Calculated properties

formula & symmetry & method & result \\
\hline
cubic Hf4BN3 & Pm-3m, cubic & PBEsol+SOC & superconducting pairing gap 0.33 meV; relative width of the superconducting gap distribution 62 %; London penetration depth λ_L 44 nm; coherence length in the superconducting state 300 nm; electronic specific heat coefficient γ including electron-phonon enhancement 7.9 mJ/(K² mol of formula units); N_↑(E_F) + N_↓(E_F) 0.27 per eV per atom \\
hexagonal WNiP & P-62m, hexagonal & r2SCAN & superconducting pairing gap 1.7 meV; relative width of the superconducting gap distribution 24 %; London penetration depth λ_L 93 nm; coherence length in the superconducting state 13 nm; electronic specific heat coefficient γ including electron-phonon enhancement 13 mJ/(K² mol of formula units); N_↑(E_F) + N_↓(E_F) 0.93 per eV per atom \\
tetragonal Ir3Si & I4/mcm, tetragonal & r2SCAN & superconducting pairing gap 0.20 meV; relative width of the superconducting gap distribution 47 %; London penetration depth λ_L 94 nm; coherence length in the superconducting state 160 nm; electronic specific heat coefficient γ including electron-phonon enhancement 10 mJ/(K² mol of formula units); N_↑(E_F) + N_↓(E_F) 0.71 per eV per atom \\
SrPd5Ge2 & Immm & r2SCAN & superconducting pairing gap 0.023 meV; London penetration depth λ_L 56 nm; coherence length in the superconducting state 3600 nm; electronic specific heat coefficient γ including electron-phonon enhancement 10 mJ/(K² mol of formula units); N_↑(E_F) + N_↓(E_F) 0.40 per eV per atom; intraband plasma frequency Ω_p 4.1 eV \\
cubic ZrHg3 & Pm-3m, cubic & PBEsol+SOC & superconducting pairing gap 0.13 meV; London penetration depth λ_L 60 nm; coherence length in the superconducting state 440 nm; electronic specific heat coefficient γ including electron-phonon enhancement 12 mJ/(K² mol of formula units); N_↑(E_F) + N_↓(E_F) 0.80 per eV per atom; intraband plasma frequency Ω_p 4.1 eV \\